ZrTi2Ni6 (space group P-1) was studied in r²SCAN, where its main component V_zz of the EFG tensor at Zr equals -4.63 ×10²¹ V/m², its zirconium electric field gradient (EFG) asymmetry parameter equals 0.42, its magnitude of the Zr quadrupole coupling constant equals 19.7 MHz, its highest ν_NQR(Zr) equals 5.72 MHz, its main component V_zz of the EFG tensor at Ti equals 1.33 ×10²¹ V/m² and its titanium electric field gradient (EFG) asymmetry parameter equals 0.94.

β-AuSe was studied in r2SCAN+rVV10, where its main component V_zz of the EFG tensor at Se equals -13.6 ×10²¹ V/m² and its selenium electric field gradient (EFG) asymmetry parameter equals 0.07.

Within r²SCAN, Ti2VFe (space group P4/mmm) is found to have a main component V_zz of the EFG tensor at Ti of 0.40 ×10²¹ V/m², a titanium electric field gradient (EFG) asymmetry parameter of 0.00, a magnitude of the Ti quadrupole coupling constant of 2.38 MHz, a highest ν_NQR(Ti) of 0.510 MHz, a main component V_zz of the EFG tensor at V of 3.93 ×10²¹ V/m² and a vanadium electric field gradient (EFG) asymmetry parameter of 0.00.

Ti3Si (space group Cmcm) was studied in r²SCAN, where its main component V_zz of the EFG tensor at Si equals -1.45 ×10²¹ V/m² and its silicon electric field gradient (EFG) asymmetry parameter equals 0.49.

Within r²SCAN, MnSnVSe3 (space group Cmcm) is found to have a main component V_zz of the EFG tensor at V of -2.10 ×10²¹ V/m², a vanadium electric field gradient (EFG) asymmetry parameter of 0.96, a magnitude of the V quadrupole coupling constant of 2.65 MHz and a highest ν_NQR(V) of 0.511 MHz.

LaIr3Si7 (space group R-3c) was studied in r²SCAN, where its main component V_zz of the EFG tensor at La equals 7.85 ×10²¹ V/m², its lanthanum electric field gradient (EFG) asymmetry parameter equals 0.00, its magnitude of the La quadrupole coupling constant equals 39.1 MHz and its highest ν_NQR(La) equals 8.38 MHz.

Cs3Rb3Te2Se4 (space group P-62m) was studied in r2SCAN+rVV10, where its main component V_zz of the EFG tensor at Cs equals 2.12 ×10²¹ V/m², its cesium electric field gradient (EFG) asymmetry parameter equals 0.37, its magnitude of the Cs quadrupole coupling constant equals 0.176 MHz, its highest ν_NQR(Cs) equals 0.037 MHz, its main component V_zz of the EFG tensor at Rb equals -1.72 ×10²¹ V/m² and its rubidium electric field gradient (EFG) asymmetry parameter equals 0.77.

Y2Ru (space group I4/mmm) was studied in r2SCAN+rVV10, where its main component V_zz of the EFG tensor at Y equals -1.16 ×10²¹ V/m², its yttrium electric field gradient (EFG) asymmetry parameter equals 0.00, its main component V_zz of the EFG tensor at Ru equals 6.30 ×10²¹ V/m², its ruthenium electric field gradient (EFG) asymmetry parameter equals 0.00, its magnitude of the Ru quadrupole coupling constant equals 70.1 MHz and its highest ν_NQR(Ru) equals 21.0 MHz.

Within r²SCAN, Sr3V2H2O5 (space group Immm) is found to have a main component V_zz of the EFG tensor at V of -2.94 ×10²¹ V/m², a vanadium electric field gradient (EFG) asymmetry parameter of 0.09, a magnitude of the V quadrupole coupling constant of 3.70 MHz, a highest ν_NQR(V) of 0.793 MHz, a main component V_zz of the EFG tensor at H of 1.03 ×10²¹ V/m² and a hydrogen electric field gradient (EFG) asymmetry parameter of 0.02.

Within r²SCAN, V4InC2P (space group P-6m2) is found to have a main component V_zz of the EFG tensor at In of -19.5 ×10²¹ V/m², an indium electric field gradient (EFG) asymmetry parameter of 0.00, a magnitude of the In quadrupole coupling constant of 364 MHz, a highest ν_NQR(In) of 60.6 MHz, a main component V_zz of the EFG tensor at C of 0.24 ×10²¹ V/m² and a carbon electric field gradient (EFG) asymmetry parameter of 0.00.

ScAgInSn (space group Pmmm) was studied in r²SCAN, where its main component V_zz of the EFG tensor at Sc equals 0.52 ×10²¹ V/m², its scandium electric field gradient (EFG) asymmetry parameter equals 0.68, its magnitude of the Sc quadrupole coupling constant equals 2.75 MHz, its highest ν_NQR(Sc) equals 0.560 MHz, its main component V_zz of the EFG tensor at Ag equals 2.45 ×10²¹ V/m² and its silver electric field gradient (EFG) asymmetry parameter equals 0.50.

Within r²SCAN, PdPt3Sb2 (space group C2/m) is found to have a main component V_zz of the EFG tensor at Pd of -4.99 ×10²¹ V/m², a magnitude of the Pd quadrupole coupling constant of 79.6 MHz and a highest ν_NQR(Pd) of 23.0 MHz.